Compound & Symmetry & Theory & Result \\
\hline
K2PaV2O7 & C2/m & r2SCAN+U shifted to the HSE06 gap & calculated absorption onset energy minus bandgap 0.21 eV; energy at which direct absorption first reaches 10 per micrometre 1.44 eV; ideal solar conversion efficiency of a 0.5 micron thick PV cell without phonon-assisted absorption 25.8 % \\
BiSc2SbO8 & Cmmm & r2SCAN shifted to the HSE06 gap & calculated absorption onset energy minus bandgap 0.67 eV; energy at which direct absorption first reaches 10 per micrometre 3.67 eV; 589 nm absorption coefficient due to k-conserving transitions 0.00 per μm; ideal solar conversion efficiency of a 0.5 micron thick PV cell without phonon-assisted absorption 5.8 % \\
trirutile Cr$_{2}$MoO$_{6}$ & - & r2SCAN+U shifted to the HSE06 gap & calculated absorption onset energy minus bandgap 0.25 eV; energy at which direct absorption first reaches 10 per micrometre 2.59 eV; 589 nm absorption coefficient due to k-conserving transitions 0.00 per μm; ideal solar conversion efficiency of a 0.5 micron thick PV cell without phonon-assisted absorption 12.3 % \\
C$_{15}$H$_{12}$S$_{8}$ & P2$_{1}$/c & r2SCAN+rVV10 shifted to the HSE06 gap & calculated absorption onset energy minus bandgap 0.12 eV; energy at which direct absorption first reaches 10 per micrometre 3.51 eV; 589 nm absorption coefficient due to k-conserving transitions 0.00 per μm; ideal solar conversion efficiency of a 0.5 micron thick PV cell without phonon-assisted absorption 6.9 % \\
Br3 Ca6 N1 P2 & C2/m & r2SCAN+rVV10 shifted to the HSE06 gap & calculated absorption onset energy minus bandgap 0.30 eV; energy at which direct absorption first reaches 10 per micrometre 3.09 eV; 589 nm absorption coefficient due to k-conserving transitions 0.00 per μm; ideal solar conversion efficiency of a 0.5 micron thick PV cell without phonon-assisted absorption 6.5 % \\
Nb3 O10 U1 & Fddd & r2SCAN+U shifted to the HSE06 gap & calculated absorption onset energy minus bandgap 1.62 eV; energy at which direct absorption first reaches 10 per micrometre 4.52 eV; 589 nm absorption coefficient due to k-conserving transitions 0.00 per μm; ideal solar conversion efficiency of a 0.5 micron thick PV cell without phonon-assisted absorption 5.9 % \\
hexagonal ZIS & P-3m1 & r2SCAN+rVV10 shifted to the HSE06 gap & calculated absorption onset energy minus bandgap 0.22 eV; energy at which direct absorption first reaches 10 per micrometre 3.18 eV; 589 nm absorption coefficient due to k-conserving transitions 1.3 per μm; ideal solar conversion efficiency of a 0.5 micron thick PV cell without phonon-assisted absorption 21.4 % \\
As2 Ca1 Mg1 Ra1 & Cmc2$_{1}$ & r2SCAN+rVV10 shifted to the HSE06 gap & calculated absorption onset energy minus bandgap 0.48 eV; energy at which direct absorption first reaches 10 per micrometre 2.41 eV; 589 nm absorption coefficient due to k-conserving transitions 2.7 per μm; ideal solar conversion efficiency of a 0.5 micron thick PV cell without phonon-assisted absorption 21.0 % \\
Ba1 Li1 N3 U1 & P2$_{1}$/m & r2SCAN shifted to the HSE06 gap & calculated absorption onset energy minus bandgap 0.39 eV; energy at which direct absorption first reaches 10 per micrometre 3.26 eV; 589 nm absorption coefficient due to k-conserving transitions 0.00 per μm; ideal solar conversion efficiency of a 0.5 micron thick PV cell without phonon-assisted absorption 9.3 % \\
Cl3 Ir1 Te6 & R-3c & r2SCAN+rVV10 shifted to the HSE06 gap & calculated absorption onset energy minus bandgap 0.33 eV; energy at which direct absorption first reaches 10 per micrometre 2.37 eV; 589 nm absorption coefficient due to k-conserving transitions 3.4 per μm; ideal solar conversion efficiency of a 0.5 micron thick PV cell without phonon-assisted absorption 17.9 % \\
Ag2 Ge1 S4 Sr1 & Pmn2$_{1}$ & r2SCAN+rVV10 shifted to the HSE06 gap & calculated absorption onset energy minus bandgap 0.50 eV; energy at which direct absorption first reaches 10 per micrometre 3.46 eV; 589 nm absorption coefficient due to k-conserving transitions 0.00 per μm; ideal solar conversion efficiency of a 0.5 micron thick PV cell without phonon-assisted absorption 5.6 % \\
As1 P1 S3 & Ima2 & r2SCAN+rVV10 shifted to the HSE06 gap & calculated absorption onset energy minus bandgap 0.23 eV; energy at which direct absorption first reaches 10 per micrometre 3.33 eV; 589 nm absorption coefficient due to k-conserving transitions 0.00 per μm; ideal solar conversion efficiency of a 0.5 micron thick PV cell without phonon-assisted absorption 7.3 % \\
KBeInF4 & P21/m & r2SCAN+rVV10 shifted to the HSE06 gap & calculated absorption onset energy minus bandgap 0.01 eV; energy at which direct absorption first reaches 10 per micrometre 1.77 eV; ideal solar conversion efficiency of a 0.5 micron thick PV cell without phonon-assisted absorption 27.7 % \\
Li2 O7 Si2 W1 & P-1 & r2SCAN+U shifted to the HSE06 gap & calculated absorption onset energy minus bandgap 1.63 eV; energy at which direct absorption first reaches 10 per micrometre 4.69 eV; 589 nm absorption coefficient due to k-conserving transitions 0.26 per μm; ideal solar conversion efficiency of a 0.5 micron thick PV cell without phonon-assisted absorption 3.9 % \\
Cs3Tl3CuBr8 & C2/m & r2SCAN+rVV10 shifted to the HSE06 gap & calculated absorption onset energy minus bandgap 0.59 eV; energy at which direct absorption first reaches 10 per micrometre 4.34 eV; 589 nm absorption coefficient due to k-conserving transitions 1.9 per μm; ideal solar conversion efficiency of a 0.5 micron thick PV cell without phonon-assisted absorption 12.6 % \\
Cr1 Fr2 Se2 & Ibam & r2SCAN+rVV10 shifted to the HSE06 gap & calculated absorption onset energy minus bandgap 0.02 eV; energy at which direct absorption first reaches 10 per micrometre 3.73 eV; 589 nm absorption coefficient due to k-conserving transitions 0.00 per μm; ideal solar conversion efficiency of a 0.5 micron thick PV cell without phonon-assisted absorption 15.8 % \\
Cl2 Se2 Y1 & C2/m & r2SCAN+rVV10 shifted to the HSE06 gap & calculated absorption onset energy minus bandgap 1.23 eV; energy at which direct absorption first reaches 10 per micrometre 2.91 eV; 589 nm absorption coefficient due to k-conserving transitions 0.49 per μm; ideal solar conversion efficiency of a 0.5 micron thick PV cell without phonon-assisted absorption 8.4 % \\
C$_{15}$H$_{13}$BrO$_{3}$S & P2$_{1}$ & r2SCAN+rVV10 shifted to the HSE06 gap & calculated absorption onset energy minus bandgap 0.00 eV; energy at which direct absorption first reaches 10 per micrometre 2.54 eV; 589 nm absorption coefficient due to k-conserving transitions 0.00 per μm; ideal solar conversion efficiency of a 0.5 micron thick PV cell without phonon-assisted absorption 9.0 % \\
Bi1 Li4 Mn1 O6 & C2 & r2SCAN+U shifted to the HSE06 gap & calculated absorption onset energy minus bandgap 0.35 eV; energy at which direct absorption first reaches 10 per micrometre 4.24 eV; 589 nm absorption coefficient due to k-conserving transitions 0.00 per μm; ideal solar conversion efficiency of a 0.5 micron thick PV cell without phonon-assisted absorption 7.3 % \\
RbBiSnS3 & P21/m & r2SCAN shifted to the HSE06 gap+SOC & calculated absorption onset energy minus bandgap 0.20 eV; energy at which direct absorption first reaches 10 per micrometre 2.57 eV; 589 nm absorption coefficient due to k-conserving transitions 6.0 per μm; ideal solar conversion efficiency of a 0.5 micron thick PV cell without phonon-assisted absorption 24.0 % \\
Ag1 P2 Rb5 & P6$_{3}$/mmc & r2SCAN+rVV10 shifted to the HSE06 gap & calculated absorption onset energy minus bandgap 0.83 eV; energy at which direct absorption first reaches 10 per micrometre 2.07 eV; 589 nm absorption coefficient due to k-conserving transitions 11 per μm; ideal solar conversion efficiency of a 0.5 micron thick PV cell without phonon-assisted absorption 14.6 % \\
Cs1 Cu1 P1 S4 & I4/mcm & r2SCAN+rVV10 shifted to the HSE06 gap & calculated absorption onset energy minus bandgap 0.04 eV; energy at which direct absorption first reaches 10 per micrometre 2.03 eV; 589 nm absorption coefficient due to k-conserving transitions 65 per μm; ideal solar conversion efficiency of a 0.5 micron thick PV cell without phonon-assisted absorption 10.1 % \\
F5 Mn1 & Pnma & r2SCAN+U+rVV10 shifted to the HSE06 gap & calculated absorption onset energy minus bandgap 0.01 eV; energy at which direct absorption first reaches 10 per micrometre 2.24 eV; 589 nm absorption coefficient due to k-conserving transitions 0.00 per μm; ideal solar conversion efficiency of a 0.5 micron thick PV cell without phonon-assisted absorption 19.0 % \\
F8 H2 Na2 Ru1 & C2/m & r2SCAN shifted to the HSE06 gap & calculated absorption onset energy minus bandgap 0.03 eV; energy at which direct absorption first reaches 10 per micrometre 6.31 eV; 589 nm absorption coefficient due to k-conserving transitions 0.00 per μm; ideal solar conversion efficiency of a 0.5 micron thick PV cell without phonon-assisted absorption 1.8 % \\